Computed values

SrThCu2Si2 in P-3m1
functional: DFT-r2SCAN
volume: 21.4 Å³/atom

Y2ScZrP4 in P2/m
functional: DFT-PBEsol
density of states within about 0.2 eV of the Fermi level: 0.221 states/eV per atom
shear modulus (Hill average): 71.89 GPa
Young's modulus (Hill average): 176.6 GPa
Poisson's ratio (Hill average): 0.229
longitudinal speed of sound in a polycrystal: 6.673 km/s
transverse speed of sound in a polycrystal: 3.959 km/s

BaAg2GeSe3S in P1, p-type transport
functional: r2SCAN + SOC
remark: The undoped crystal's own electrons and holes change the coefficient by 10 μV/K or more up to 10¹⁹ per cm³ at 900 K, and the second set's often at heavier doping and lower temperature too. Those values hang on the gap, and on giving electrons and holes the same relaxation time. r2SCAN usually makes a gap too narrow. HSE06 gives these bands a gap of 1.13 eV
highest power factor over relaxation time (300 K): 2.7 ×10¹⁰ W/(m K² s)
highest power factor over relaxation time (600 K): 7.5 ×10¹⁰ W/(m K² s)
highest power factor over relaxation time (900 K): 13 ×10¹⁰ W/(m K² s)

BaRh2P4 in I4/mmm
functional: DFT-r2SCAN
formation energy: -0.88 eV/atom

Y2Pd2Al in Immm
functional: DFT-r2SCAN
volume: 20.9 Å³/atom

Co6AlGe in P4/mmm
functional: DFT-r2SCAN
bulk modulus: 196 GPa

Ba2MnF7 in C2/c
functional: r2SCAN+U
density: 4.96 g/cm³
energy above competing phases: 11 meV/atom

Fe3Ni4 in Immm
functional: DFT-r2SCAN
mean Bader charge (Fe): 0.36 e
mean Bader charge (Ni): -0.27 e

FeGa4Al in I4/mcm
functional: DFT-r2SCAN
interband ε2 (0.5 eV): 58
interband ε2 (0.75 eV): 44
interband ε2 (1 eV): 40
interband ε2 (1.25 eV): 30
interband ε2 (1.5 eV): 38
interband ε2 (2 eV): 34

TiV3O9 in P2_1
functional: r2SCAN+U
formation energy: -2.54 eV/atom

Fe4Co8Al3Si in R-3m
functional: DFT-r2SCAN
shear modulus: 122 GPa
Young's modulus: 308 GPa
Poisson ratio: 0.26
density: 7.43 g/cm³
hydrostatic bulk modulus: 212 GPa
universal anisotropy index: 0.64

PuHBr2 in P63/mmc
functional: r2SCAN+rVV10
electrons per atom (filled shells, Pu 6d): 2.0
electrons per atom (filled shells, Pu 5f): 5.3
band centre from the valence band top (filled shells, Pu 5f): -0.86 eV
electrons per atom (filled shells, H 1s): 1.0
band centre from the valence band top (filled shells, H 1s): -3.53 eV
electrons per atom (filled shells, Br 4p): 5.2